We ran PET-OMAD-S (machine-learned potential) on β-BaZn2As2 [I4/mmm] and found that its cell volume (Z = 2) is 222.7 Å³.
When RhTi$_{3}$ [#63] is calculated with PET-OMat-S (machine-learned potential), the cell volume is 253.3 Å³ and the number of formula units Z is 4.
We ran PBEsol on KCaBr$_{3}$ (potassium calcium bromide) [#148] and found that its volume of the conventional unit cell (hexagonal axes) is 1059 Å³ and its number of atoms in the cell is 30.
When Cs$_{3}$CuLi$_{2}$Te$_{3}$ [#2] is calculated with r2SCAN+rVV10, the cell volume (Z = 2) is 617.4 Å³.
When Pb$_{4}$Zr$_{3}$TiO$_{12}$ (PZT 75/25) [#1] is calculated with r2SCAN, the cell volume V (20 atoms) is 280.8 Å³.
We ran r2SCAN on Al$_{12}$Sr [#139] and found that its conventional cell volume (26 atoms) is 470.3 Å³.
When TlMnCl$_{3}$ (thallium manganese trichloride) [#62] is calculated with r2SCAN+rVV10, the unit cell volume is 487.2 Å³ and the number of atoms in the cell is 20.
We ran r2SCAN on BaO$_{6}$Rb$_{2}$Sn$_{2}$ [#139] and found that its volume of the conventional unit cell is 386.3 Å³ and its number of formula units Z is 2.
When BFe$_{5}$Ge$_{2}$ [#140] is calculated with PBEsol, the unit cell volume (Z = 4) is 347.8 Å³ and the volume per atom is 10.87 Å³.
When Al$_{4}$CRbScSe$_{5}$Te [#8] is calculated with r2SCAN+rVV10, the cell volume (26 atoms) is 616.5 Å³.
We ran PBEsol+D3 on zinc-blende aluminum monophosphide and found that its unit cell volume is 161.9 Å³ and its number of atoms in the cell is 8.
We ran revPBE on wurtzite cadmium(II) selenide [#186] and found that its cell volume is 123.2 Å³ and its number of atoms in the cell is 4.
We ran r2SCAN on BFe$_{3}$Si$_{4}$ [#140] and found that its unit cell volume (32 atoms) is 365.8 Å³.
When Cl$_{6}$PdTc [#163] is calculated with r2SCAN+rVV10, the cell volume V (Z = 2) is 377.3 Å³.
When Rb3Li3ZnCd2S6 [F222] is calculated with PET-MAD-S 1.6 (machine-learned potential), the cell volume V is 1412 Å³ and the number of atoms in the cell is 60.
We ran PET-OMat-S (machine-learned potential) on KBiHf2O6 [Amm2] and found that its unit cell volume (20 atoms) is 287.7 Å³.
When Zr6Ru7Al16 [Fm-3m] is calculated with r2SCAN, the cell volume V (Z = 4) is 1857 Å³.
When Co$_{3}$F$_{12}$Pd [#2] is calculated with r2SCAN+U, the unit cell volume (Z = 1) is 192.3 Å³.
When AlAsInP [#25] is calculated with MACE-MPA-0 (machine-learned potential), the unit cell volume is 99.03 Å³ and the number of formula units Z is 1.
We ran HSE06 on AlCu [#123] and found that its unit-cell volume is 26.74 Å³, its number of formula units Z is 1 and its volume per atom is 13.37 Å³.
We ran r2SCAN on Br$_{6}$Cs$_{2}$Ge [#225] and found that its volume of the conventional unit cell (36 atoms) is 1271 Å³.
We ran r2SCAN+rVV10 on Ga$_{2}$N$_{4}$SnZn [#31] and found that its cell volume (16 atoms) is 196.5 Å³.
When SSn$_{3}$Te$_{2}$ [#164] is calculated with r2SCAN+rVV10, the unit cell volume is 173.8 Å³ and the number of atoms in the cell is 6.
We ran PET-OMat-S+D3(BJ) (machine-learned potential) on Al$_{3}$CuP$_{2}$Se$_{2}$ [#115] and found that its unit cell volume (Z = 1) is 165.8 Å³.
When Ga2GeSi2As2Se2 [C2] is calculated with r2SCANh, the unit cell volume (Z = 2) is 416.0 Å³ and the volume per atom is 23.11 Å³.
When Ti4RuGe [C2/m] is calculated with r2SCAN, the cell volume V (Z = 24) is 2277 Å³.
We ran r2SCAN+rVV10 on BrCl$_{3}$GeTl$_{2}$ [#107] and found that its unit cell volume (Z = 2) is 423.8 Å³ and its volume per atom is 30.27 Å³.
We ran r2SCAN on RaAl12O19 [P63mc] and found that its conventional cell volume (64 atoms) is 605.4 Å³.
We ran r2SCAN on COTaV [#187] and found that its cell volume V (Z = 1) is 46.75 Å³.
We ran rev-vdW-DF2 on Ge2ICl7 [Cm] and found that its volume of the unit cell is 632.6 Å³ and its number of formula units Z is 2.
When Heusler Co$_{2}$SnV is calculated with PBE, the volume of the conventional unit cell is 218.1 Å³ and the number of formula units Z is 4.
We ran PET-MAD-S 1.6 (machine-learned potential) on Cs$_{3}$FH$_{2}$ [#139] and found that its volume of the unit cell (12 atoms) is 360.4 Å³.